Computed values

| formula | space group | system | method | result |
|---|---|---|---|---|
| LaIrO3 | Pnma | - | r2SCAN, quasi-harmonic to first order, at constant pressure, with the electrons' part, if any | heat capacity at constant pressure at 300 K by r2SCAN 102.0 J/(mol K) |
| Fe2IrPt5 | Pbam | - | r2SCAN | energy above hull 13 meV/atom; cohesive energy 5.86 eV/atom; states at Fermi level 0.64 per eV per atom; unenhanced Sommerfeld coefficient 12.08 mJ/(mol K²); density 18.32 g/cm³; formation energy with spin-orbit coupling -0.238 eV/atom |
| PdAl6 | Cmcm | - | r2SCAN | energy above hull 105 meV/atom; cohesive energy 3.85 eV/atom; states at Fermi level 0.38 per eV per atom; unenhanced Sommerfeld coefficient 6.30 mJ/(mol K²); density 3.96 g/cm³ |
| Th3NH5 | C2/c, No. 15 | - | r2SCAN | energy above hull 9 meV/atom; cohesive energy 4.66 eV/atom; states at Fermi level 0.27 per eV per atom; unenhanced Sommerfeld coefficient 5.85 mJ/(mol K²); density 9.27 g/cm³; formation energy with spin-orbit coupling -0.855 eV/atom |
| Ti7P2S2 | Imm2 | - | r2SCAN | energy above hull 68 meV/atom; cohesive energy 5.33 eV/atom; states at Fermi level 0.54 per eV per atom; unenhanced Sommerfeld coefficient 14.0 mJ/(mol K²); density 4.75 g/cm³ |
| LaNi2SbAs | Cmcm, No. 63 | - | PBEsol+DMFT | electronic heat capacity coefficient γ 5.570 mJ/(mol K²) |
| NiCuTe | F-43m, No. 216 | (110)-oriented surface, 6.1 Å thick film | PBEsol+DMFT | electronic heat capacity coefficient γ 7.479 mJ/(mol K²) |
| CdZnO2 | Pna21 | - | r2SCAN | vibrational entropy (50 K) 12.8 J/(mol K); vibrational entropy (100 K) 34.4 J/(mol K); vibrational entropy (200 K) 72.4 J/(mol K); vibrational entropy (298 K) 102.8 J/(mol K); vibrational entropy (600 K) 165.6 J/(mol K); vibrational entropy (1000 K) 214.8 J/(mol K) |
| MoPd2 | Immm | - | PBEsol+DMFT | electronic heat capacity coefficient γ 5.388 mJ/(mol K²) |
| Ca2RuPdN | P4/mmm | - | r2SCAN | energy above hull 105 meV/atom; cohesive energy 4.46 eV/atom; states at Fermi level 0.41 per eV per atom; unenhanced Sommerfeld coefficient 4.80 mJ/(mol K²); density 5.51 g/cm³ |
| Cs2PS4 | P21/m, No. 11 | - | r2SCAN+rVV10 | energy above hull 121 meV/atom; cohesive energy 3.40 eV/atom; states at Fermi level 0.08 per eV per atom; unenhanced Sommerfeld coefficient 1.33 mJ/(mol K²); density 2.88 g/cm³ |
| Ti2TaPb | P4/mmm | - | r2SCAN | energy above hull 10 meV/atom; cohesive energy 5.14 eV/atom; states at Fermi level 0.61 per eV per atom; unenhanced Sommerfeld coefficient 5.72 mJ/(mol K²); density 10.76 g/cm³; formation energy with spin-orbit coupling -0.107 eV/atom |